* F-43m CdSe(100) on I-42d CuAlTe2(001), fit 2: r2SCAN+rVV10 interfacial separation energy per unit area 1.79 J m-2, minimum distance across the interface 2.42 angstrom, interfacial dipole shift 0.17 eV
* Pnma GeSe(100) on P41212 TeO2(100): r2SCAN+rVV10 work of separation (WoS) 0.61 J m-2, minimum interfacial distance 1.90 angstrom, interface dipole potential step ΔV 0.85 eV
* R-3m HgIn(11-20) on P-3m1 CaI2(0001): r2SCAN+rVV10 (remark: this method failed a lab check: work of separation) work of separation (WoS) 0.22 J m-2
* F-43m CdTe(110) on P63/mmc Na3Sb(0001): r2SCAN+rVV10 work of separation (WoS) 0.57 J m-2, minimum interfacial distance 2.67 angstrom, interface dipole potential step ΔV 1.62 eV
* body-centered cubic Na(110)/Co2Si-type Ni₂Ge(001) interface: r2SCAN+rVV10 work of separation (WoS) 1.62 J m-2, minimum interfacial distance 2.73 angstrom, work function difference (Na minus Ni₂Ge) -1.89 eV
* body-centered cubic Mo(100)/cubic Mg₃NF₃(100) interface: r2SCAN+rVV10 (remark: this method failed a lab check: work of separation) work of separation (WoS) 1.50 J m-2
* cubic RbMnF₃(100)/cubic AlAs(100) interface, coincidence cell 2: r2SCAN+rVV10 work of separation (WoS) 1.12 J m-2, minimum interfacial distance 1.78 angstrom, interface dipole potential step ΔV -1.95 eV
* tetragonal BiOBr(001)/tetragonal SnO₂(100) interface: r2SCAN+rVV10 work of separation (WoS) 0.217 J m-2, minimum interfacial distance 3.08 angstrom, interface dipole potential step ΔV -0.0796 eV
* P-Ti₃AlC(100)/hcp Er(0001) interface: r2SCAN+rVV10 work of separation (WoS) 3.08 J m-2, minimum interfacial distance 2.34 angstrom, work function difference (Ti₃AlC minus Er) 1.00 eV
* cubic Fe(110)/tetragonal Sn(110) interface: r2SCAN+rVV10 work of separation (WoS) 2.52 J m-2, minimum interfacial distance 2.55 angstrom, work function difference (Fe minus Sn) 0.31 eV
* hexagonal BeO(112̄0)/trigonal SiO₂(011̄1) interface: r2SCAN+rVV10 work of separation (WoS) 0.91 J m-2, minimum interfacial distance 1.48 angstrom, interface dipole potential step ΔV -0.97 eV
* rhombohedral Bi₄Se₃(0001)/bct In(101) interface: r2SCAN+rVV10 work of separation (WoS) 0.602 J m-2, minimum interfacial distance 3.13 angstrom, work function difference (Bi₄Se₃ minus In) 0.571 eV
* B3 AlSb(110)/rhombohedral InF₃(101̄4) interface: r2SCAN+rVV10 work of separation (WoS) 1.66 J m-2, minimum interfacial distance 1.73 angstrom
* Pm-3m NdB6(111) on Im-3m Mo(111): r2SCAN+rVV10 work of separation (WoS) 2.98 J m-2, minimum interfacial distance 2.04 angstrom, work function difference (NdB₆ minus Mo) 0.0480 eV
* orthorhombic Y₄C₅(110)/orthorhombic CaSO₄(010) interface: r2SCAN+rVV10 (remark: this method failed a lab check: work of separation) work of separation (WoS) 0.596 J m-2
* bilayer MoZnTeO₆: r2SCAN+rVV10 reversible work of separation per unit interface area 0.526 J m-2, interlayer shear stiffness 44.8 GPa/nm, interlayer distance between facing atomic planes 1.275 angstrom
* cubic CdTe(110)/cubic SrTiO₃(110) interface: r2SCAN+rVV10 work of separation (WoS) 0.382 J m-2, minimum interfacial distance 2.22 angstrom, interface dipole potential step ΔV 0.531 eV
* P63/mmc Ru(10-11) on Pmc21 ScAlN2(110) [wurtzite (10-10)]: r2SCAN+rVV10 (remark: this method failed a lab check: work of separation) work of separation (WoS) 2.92 J m-2
* cubic YPd₃(100)/hexagonal YSF(101̄0) interface: r2SCAN+rVV10 (remark: this method failed a lab check: work of separation) work of separation (WoS) 1.31 J m-2
* trigonal CaI₂(0001)/hexagonal BN(0001) interface: r2SCAN+rVV10 work of separation (WoS) 0.227 J m-2, minimum interfacial distance 3.62 angstrom, interface dipole potential step ΔV 0.108 eV
* triclinic HfZrO₄(001) [baddeleyite (001)]/monoclinic NiWO₄(120) interface: r2SCAN+rVV10 work of separation (WoS) 1.58 J m-2, minimum interfacial distance 1.88 angstrom, interface dipole potential step ΔV 0.17 eV
* orthorhombic LaBO₃(011)/orthorhombic BeSiN₂(100) interface: r2SCAN+rVV10 work of separation (WoS) 2.26 J m-2, minimum interfacial distance 1.69 angstrom, interface dipole potential step ΔV -3.33 eV
* Im-3m Cr(110) on P63/mcm Mn5Ge3(10-10): r2SCAN+rVV10 work of separation (WoS) 4.08 J m-2, minimum interfacial distance 2.39 angstrom, work function difference (Cr minus Mn₅Ge₃) 0.0972 eV
* cubic GaSb(100)/cubic MgSe(100) interface: r2SCAN+rVV10 work of separation (WoS) 0.37 J m-2, minimum interfacial distance 2.69 angstrom, interface dipole potential step ΔV 0.74 eV
* Fm-3m Rh2P(110) on Pmc21 AlGaN2(100) [wurtzite (11-20)]: r2SCAN+rVV10 (remark: this method failed a lab check: work of separation) work of separation (WoS) 2.03 J m-2
* R3m GeTe(11-20) on F-43m InP(100): r2SCAN+rVV10 work of separation (WoS) 0.957 J m-2, minimum interfacial distance 2.36 angstrom, interface dipole potential step ΔV 0.390 eV
* trigonal Sc₂C(0001)/rock-salt ThGe(100) interface: r2SCAN+rVV10 work of separation (WoS) 2.18 J m-2, minimum interfacial distance 2.77 angstrom, work function difference (Sc₂C minus ThGe) 0.279 eV
* rhombohedral MgTiO₃(101̄4)/cubic CdS(110) interface: r2SCAN+rVV10 work of separation (WoS) 0.65 J m-2, minimum interfacial distance 2.22 angstrom, interface dipole potential step ΔV -0.19 eV
* 3C-Ag(111)/cubic ErNiSb(110) interface: r2SCAN+rVV10 (remark: this method failed a lab check: work of separation) work of separation (WoS) 1.84 J m-2
* face-centered cubic Pt(100)/cubic Ba₂MgWO₆(100) interface: r2SCAN+rVV10 (remark: this method failed a lab check: work of separation) work of separation (WoS) 1.86 J m-2
* body-centered cubic Mo(110)/rhombohedral RbNdO₂(101̄4) interface: r2SCAN+rVV10 (remark: this method failed a lab check: work of separation) work of separation (WoS) 1.17 J m-2
* A15 Cr₃Si(100)/tetragonal BiOI(001) interface: r2SCAN+rVV10 (remark: this method failed a lab check: work of separation) work of separation (WoS) 0.59 J m-2